We ran r²SCAN+D3(BJ) on Al2TeSe4 (space group C2/m) and found that its conventional cell volume (Z = 2) is 368.0 Å³.
When BaHgS2 (space group Pmc21, no. 26) is calculated with r²SCAN+rVV10, the cell volume (Z = 4) is 451.5 Å³ and the volume per atom is 28.22 Å³.
We ran PET-OMat-S (machine-learned potential) on AlB3P3As (space group Cm, no. 8) and found that its volume of the unit cell (16 atoms) is 232.2 Å³ and its volume per atom is 14.51 Å³.
When AgScPt3O8 (space group R3m, no. 160) is calculated with PW91, the unit cell volume (hexagonal axes) is 502.0 Å³ and the number of formula units Z is 3.
When Zn4SSe2Te (space group P-4m2, no. 115) is calculated with GAM, the unit-cell volume is 202.1 Å³ and the number of formula units Z is 1.
We ran SevenNet-l3i5 (machine-learned potential) on TiSe (space group P63/mmc, no. 194) and found that its volume of the unit cell is 69.03 Å³ and its number of formula units Z is 2.
We ran HSE06 on TlTeI3 (space group P1, no. 1) and found that its unit cell volume (Z = 2) is 461.4 Å³ and its volume per atom is 46.14 Å³.
We ran SevenNet-0 (machine-learned potential) on Zn4TeSe3 (space group P-43m, no. 215) and found that its unit cell volume is 200.6 Å³ and its number of formula units Z is 1.
We ran MACE-MPA-0 (machine-learned potential) on Ru3Pt (space group Imm2, no. 44) and found that its unit cell volume is 113.3 Å³ and its number of formula units Z is 2.
When TlScP2Se7 (space group C2, no. 5) is calculated with r²SCAN+rVV10, the unit-cell volume is 622.8 Å³ and the number of atoms in the cell is 22.
We ran PBEsol on TaVMoGa4 (space group I-4m2, no. 119) and found that its volume of the conventional unit cell (Z = 2) is 208.5 Å³ and its volume per atom is 14.89 Å³.
We ran LDA on InSb and found that its unit cell volume is 269.7 Å³, its number of atoms in the cell is 8 and its volume per atom is 33.71 Å³.
When SnSi6 (space group C2/m, no. 12) is calculated with r2SCAN, the conventional cell volume is 3379 Å³ and the number of atoms in the cell is 154.
We ran PET-MAD-S 1.6 (machine-learned potential) on LiScSe2 (space group P-6m2, no. 187) and found that its cell volume V (4 atoms) is 96.67 Å³ and its volume per atom is 24.17 Å³.
We ran r2SCAN on WCrN (space group P4/nmm, no. 129) and found that its volume of the conventional unit cell is 63.63 Å³ and its number of formula units Z is 2.
We ran PBEsol on cubic perovskite KNbO3 and found that its cell volume V is 63.27 Å³ and its number of formula units Z is 1.
When Ca3GaAsO3 (space group P63/mmc, no. 194) is calculated with r2SCAN, the unit-cell volume (16 atoms) is 322.7 Å³.
When CsYZnSe3 (space group Cmcm, no. 63) is calculated with HSE06, the unit cell volume is 739.4 Å³ and the number of atoms in the cell is 24.
When Sr2La2CoW2O12 (space group R-3m, no. 166) is calculated with r²SCAN+U, the volume of the unit cell (hexagonal axes, Z = 3) is 724.5 Å³.
When In4SbAs3 (space group P-43m, no. 215) is calculated with r2SCAN, the unit cell volume is 241.4 Å³ and the number of formula units Z is 1.
We ran r2SCAN on RuGe8Te2 (space group P-3m1, no. 164) and found that its unit cell volume (11 atoms) is 261.5 Å³.
When HfZr2N4 (space group Pnma, no. 62) is calculated with r2SCAN, the unit cell volume is 335.4 Å³ and the number of formula units Z is 4.
When GeTe (space group F-43m) is calculated with r2SCAN, the cell volume V is 301.6 Å³ and the number of formula units Z is 4.
We ran BEEF-vdW on PtTa2S4Se2 (space group C2/m) and found that its volume of the conventional unit cell (18 atoms) is 401.7 Å³ and its volume per atom is 22.32 Å³.